{"formula": "Cs2NaMnO4", "sg": "P21/m", "xc": "r²SCAN+U", "m_h* along b [m0]": 3.1, "hole mass m_h at 4 degrees from [10−1] [m0]": 16, "hole mass m_h at 14 degrees from [101] [m0]": 29}
{"formula": "RbAg2AsO4", "sg": "I-42m", "xc": "r²SCAN", "m_h* (ab plane) [m0]": 1.2, "hole effective mass along [001] [m0]": 2.2}
{"formula": "K2BaPbF8", "sg": "P2/m", "xc": "r²SCAN", "hole effective mass at 5° from the c axis [m0]": 2.7, "hole effective mass at 5° from the a* axis [m0]": 13}
{"formula": "Ba2CaWO6", "sg": "R-3", "xc": "r²SCAN", "m_h* (ab plane) [m0]": 3.1, "hole effective mass along [001] [m0]": 3.3}